SrPb2(BO3)2 [P-3, no. 147] | r²SCAN+rVV10 | unit cell volume: 185.4 Å³ | number of formula units Z: 1 | volume per atom: 16.85 Å³
ThCuAsO [P4/nmm] | r²SCAN+rVV10 | unit-cell volume: 131.4 Å³ | number of formula units Z: 2
NbPtAl [F-43m, no. 216] | r²SCAN | unit cell volume: 220.8 Å³ | number of formula units Z: 4
Nb6PtGa [Pm-3, no. 200] | LDA | conventional cell volume (Z = 1): 131.3 Å³
KNa2H3 [P-3m1, no. 164] | rev-vdW-DF2 | cell volume (Z = 1): 98.88 Å³
Li2Fe3WO8 [C2] | r²SCAN+U | volume of the conventional unit cell: 1233 Å³ | number of atoms in the cell: 112
SnSSe [Cm] | rev-vdW-DF2 | cell volume V: 603.3 Å³ | number of formula units Z: 8
RbAgSiH6 [P312] | GGA-PBEsol | cell volume V (9 atoms): 121.5 Å³ | volume per atom: 13.50 Å³
beta-cristobalite SiO2 [I-42d, no. 122] | rev-vdW-DF2 | cell volume V (12 atoms): 175.7 Å³
KBiO3 [R-3c, no. 167] | PBE+D3(BJ) | unit cell volume (hexagonal axes): 460.6 Å³ | number of atoms in the cell: 30
In2Ga4AsN5 [Cm, no. 8] | PBE+D3 | unit cell volume: 355.0 Å³ | number of atoms in the cell: 24
ferroelectric LiNbO3 [R3c, no. 161] | r²SCAN | unit cell volume (hexagonal axes, Z = 6): 317.4 Å³
TaNb2P3 [I4/mmm] | PET-MAD-S 1.6 (machine-learned potential) | unit cell volume (Z = 2): 197.6 Å³ | volume per atom: 16.47 Å³
TiWB4 [Immm, no. 71] | GGA-PBE | unit cell volume: 103.7 Å³ | number of atoms in the cell: 12
Bi2MgSnO6 [R3, no. 146] | r²SCAN | unit cell volume (hexagonal axes, 30 atoms): 400.5 Å³ | volume per atom: 13.35 Å³
Sc2Al [P6_3/mmc, no. 194] | GGA-PBEsol | cell volume (Z = 2): 124.0 Å³
Ba2Ga3Si [P6/mmm, no. 191] | HISS | unit cell volume (12 atoms): 332.6 Å³
PbGe2C [P3m1] | LDA | volume of the unit cell (Z = 1): 74.25 Å³
Na2MgCd [P6_3/mmc, no. 194] | vdW-DF-cx | unit cell volume: 218.1 Å³ | number of formula units Z: 2
CaMg2Br6 [C2/m, no. 12] | r²SCAN+rVV10 | conventional cell volume (18 atoms): 513.4 Å³
Cs2Cd2F7 [C2/m, no. 12] | r²SCAN | unit-cell volume: 436.7 Å³ | number of formula units Z: 2
Li2TiGeO5 [P-1] | r²SCAN | unit cell volume: 187.0 Å³ | number of formula units Z: 2 | volume per atom: 10.39 Å³
Y24Al7RhO48 [P1, no. 1] | r²SCAN | volume of the conventional unit cell: 1050 Å³ | number of formula units Z: 1
CaZn5Te6 [P-31m, no. 162] | r²SCAN | cell volume V: 302.7 Å³ | number of atoms in the cell: 12
LiYF4 [I4_1/a, no. 88] | PBE0 | unit cell volume (Z = 4): 287.5 Å³
TbScSe2 [Fd-3m, no. 227] | r²SCAN | cell volume: 1416 Å³ | number of atoms in the cell: 64
CsInCl3 [R-3, no. 148] | SevenNet-l3i5 (machine-learned potential) | cell volume (hexagonal axes, 30 atoms): 1045 Å³ | volume per atom: 34.83 Å³
NaEuCl3 [Cmcm, no. 63] | r²SCAN+rVV10 | volume of the conventional unit cell (Z = 4): 485.2 Å³
ordered InP0.5Sb0.5 [P-4m2, no. 115] | PET-MAD-S 1.6+D3(BJ) (machine-learned potential) | cell volume V: 118.3 Å³ | number of atoms in the cell: 4
ilmenite-type ZnGeO3 | r²SCAN+U | unit cell volume (hexagonal axes, 30 atoms): 295.8 Å³ | volume per atom: 9.860 Å³
Ca2Pd3As [R-3m, no. 166] | GGA-PBEsol | unit cell volume (hexagonal axes, 18 atoms): 329.2 Å³
ScInS3 [I4_1/amd, no. 141] | r²SCANh | unit-cell volume (Z = 16): 1864 Å³